Computed values

## MnSiN<sub>2</sub> (P6<sub>3</sub>/mmc, no. 194)
r2SCAN results
remark: not the ground state
volume of the conventional unit cell (Z = 2): 80.58 Å³

## TlPb3Te4 (Pm-3m)
r2SCAN results
unit-cell volume: 275.4 Å³
number of formula units Z: 1

## Cu<sub>3</sub>TiSe<sub>4</sub> (P-43m, no. 215)
r2SCAN results
volume of the unit cell: 178.4 Å³
number of formula units Z: 1

## Fe<sub>3</sub>P (I-4, no. 82)
r2SCAN results
cell volume: 363.5 Å³
number of atoms in the cell: 32

## FePtCoNi5 (P4/mmm)
PBEsol results
cell volume: 89.34 Å³
number of formula units Z: 1

## antiperovskite Sr3SnO (Pm-3m)
BEEF-vdW results
unit cell volume: 140.6 Å³
number of atoms in the cell: 5
volume per atom: 28.11 Å³

## HfZrTiGeO<sub>8</sub> (I-4, no. 82)
PBEsol results
unit cell volume (Z = 2): 249.9 Å³

## Ca<sub>5</sub>CdNiSe<sub>7</sub> (R3m, no. 160)
r2SCAN results
unit cell volume (hexagonal axes): 1014 Å³
number of formula units Z: 3
volume per atom: 24.14 Å³

## Nb (R-3m)
HSE06 results
unit cell volume (hexagonal axes): 53.58 Å³
number of atoms in the cell: 3

## Mg<sub>3</sub>CuGa<sub>3</sub> (C2/m, no. 12)
r2SCAN results
unit cell volume: 510.2 Å³
number of formula units Z: 4

## calcite-type VBO<sub>3</sub>
HSE06 results
unit-cell volume (hexagonal axes): 268.2 Å³
number of formula units Z: 6
volume per atom: 8.940 Å³

## Be<sub>2</sub>ZnCd<sub>3</sub>Te<sub>6</sub> (P1, no. 1)
HISS results
unit-cell volume: 347.7 Å³
number of formula units Z: 1
volume per atom: 28.97 Å³

## Ba<sub>4</sub>N<sub>2</sub>FBr (C2/m, no. 12)
r2SCAN results
conventional cell volume: 415.4 Å³
number of formula units Z: 2

## UCs2I4Br2 (P-1)
r2SCAN+U results
cell volume: 409.2 Å³
number of atoms in the cell: 9

## 2H-SnS2 (P-3m1)
LDA results
unit cell volume (Z = 1): 65.10 Å³
volume per atom: 21.70 Å³

## Ti3Mo4 (R3m)
r2SCAN results
cell volume (hexagonal axes): 332.2 Å³
number of atoms in the cell: 21
volume per atom: 15.82 Å³

## Rh<sub>2</sub>Ga<sub>2</sub>Sn (P-3m1, no. 164)
MS-PBEl results
cell volume: 84.83 Å³
number of atoms in the cell: 5
volume per atom: 16.97 Å³

## RuMoCN (Amm2)
BEEF-vdW results
cell volume (Z = 4): 163.8 Å³
volume per atom: 10.24 Å³

## Hf<sub>2</sub>TiNiSi<sub>4</sub> (Pmm2, no. 25)
PBEsol results
cell volume (Z = 1): 121.1 Å³
volume per atom: 15.14 Å³

## NaAlAsH (P6<sub>3</sub>mc, no. 186)
HSE06 results
cell volume (Z = 2): 149.9 Å³

## V6AlSn (P3)
PBEsol results
volume of the conventional unit cell: 338.7 Å³
number of atoms in the cell: 24
volume per atom: 14.11 Å³

## K<sub>2</sub>NaTlBr<sub>6</sub> (P2<sub>1</sub>/c, no. 14)
r2SCAN+rVV10 results
conventional cell volume: 629.2 Å³
number of formula units Z: 2
volume per atom: 31.46 Å³

## CsPbBiBr<sub>6</sub> (P2<sub>1</sub>/m, no. 11)
r2SCAN+rVV10 results
unit-cell volume: 643.7 Å³
number of atoms in the cell: 18

## Ga<sub>2</sub>NP (P-6m2, no. 187)
LDA results
conventional cell volume (4 atoms): 75.50 Å³

## BaTaSe<sub>3</sub> (P2<sub>1</sub>/c, no. 14)
r2SCAN+rVV10 results
volume of the unit cell (20 atoms): 549.8 Å³
volume per atom: 27.49 Å³

## NbIrZn (P-62m, no. 189)
SG4 results
volume of the unit cell (9 atoms): 134.8 Å³

## BaFe<sub>6</sub>Co<sub>6</sub>B<sub>6</sub> (R-3m, no. 166)
r2SCAN results
unit cell volume (hexagonal axes, 57 atoms): 605.9 Å³

## LaPdSi2 (Cmcm)
HSE06 results
unit-cell volume: 311.5 Å³
number of formula units Z: 4

## Ga<sub>5</sub>AlN<sub>6</sub> (P3m1, no. 156)
PBEsol results
unit cell volume (Z = 1): 134.7 Å³

## LaAu<sub>4</sub>In<sub>3</sub> (P4/mmm, no. 123)
HISS results
unit cell volume (8 atoms): 188.2 Å³

## CoPt<sub>3</sub>Si<sub>4</sub> (Pm, no. 6)
PBE results
conventional cell volume: 115.1 Å³
number of atoms in the cell: 8

## FeCoGa<sub>2</sub> (C2/m, no. 12)
SOGGA11 results
cell volume V (Z = 2): 100.7 Å³